First-principles data

At the HSE06 + SOC level, electron carriers in Mg₄V₂O₉ (P3̄c1, No. 165) (remark: The electrons are so heavy that they may hop rather than move in bands, which the calculation assumes) shows a Seebeck coefficient S at T = 900 K and doping concentration 1e+18 cm⁻³ of -871 μV/K, a Seebeck coefficient S at T = 900 K and doping concentration 1e+19 cm⁻³ of -672 μV/K, a Seebeck coefficient S at T = 900 K and doping concentration 1e+20 cm⁻³ of -474 μV/K and a Seebeck coefficient S at T = 900 K and doping concentration 1e+21 cm⁻³ of -276 μV/K. At the DFT-r2SCAN level, AuInS₂ (P6₃/mmc, No. 194) shows an average Au vibrational frequency ω_av of 72 1/cm, an average In vibrational frequency ω_av of 118 1/cm and an average S vibrational frequency ω_av of 276 1/cm.